Calculations on In₂O₃-SnO₂-Ga₂O₃ glass (molar ratio 35.9:47.3:16.8) with r2SCAN meta-GGA (remark: a learned potential made the glass) yield a low-frequency dielectric constant of 14.326.
With r2SCAN meta-GGA, we obtain for amorphous Si63Al21P16 oxide (remark: a learned potential made the glass) a low-frequency dielectric constant of 4.030.
Calculations on H₃₈Si₆₂ glass (density 1.868 g/cm³) with r2SCAN meta-GGA (remark: a learned potential made the glass) yield a low-frequency dielectric constant of 9.305.
With r2SCAN meta-GGA, we obtain for amorphous Hf81Sr10Y9 oxide (remark: a learned potential made the glass) a low-frequency dielectric constant of 17.4.
Calculations on amorphous Si56Ge24Mg20 oxide with r2SCAN meta-GGA (remark: a learned potential made the glass) yield a low-frequency dielectric constant of 5.93.
Calculations on amorphous Si86Ba14 oxynitride with 57% N with r2SCAN meta-GGA (remark: a learned potential made the glass) yield a low-frequency dielectric constant of 8.616.
With r2SCAN meta-GGA, we obtain for ZnO-doped SnO₂ glass (21 mol% ZnO) (remark: a learned potential made the glass) a low-frequency dielectric constant of 13.714.
Calculations on Si₀.₉₅B₀.₀₅O₀.₂₈N₁.₁₃ glass with r2SCAN meta-GGA (remark: a learned potential made the glass) yield a low-frequency dielectric constant of 7.938.
With r2SCAN meta-GGA, we obtain for SiO₂–Al₂O₃–ZnO glass (76.7 mol% SiO₂, 11.1 mol% Al₂O₃, 12.2 mol% ZnO) (remark: a learned potential made the glass) a low-frequency dielectric constant of 5.307.
Calculations on amorphous Ta57Ge43 oxide with r2SCAN meta-GGA (remark: a learned potential made the glass) yield a low-frequency dielectric constant of 12.451.
Calculations on amorphous Al40Zr27Hf22Te11 oxide with r2SCAN meta-GGA (remark: a learned potential made the glass) yield a low-frequency dielectric constant of 16.367.
With r2SCAN meta-GGA, we obtain for amorphous In18As6Te58Se18 (remark: a learned potential made the glass) a low-frequency dielectric constant of 30.444.
With r2SCAN meta-GGA, we obtain for amorphous In12Ge8Te80 (remark: a learned potential made the glass) a low-frequency dielectric constant of 33.985.
With r2SCAN meta-GGA, we obtain for HfO₂–SrO–ZrO₂ glass (67 mol% HfO₂, 24 mol% SrO, 9 mol% ZrO₂) (remark: a learned potential made the glass) a low-frequency dielectric constant of 16.459.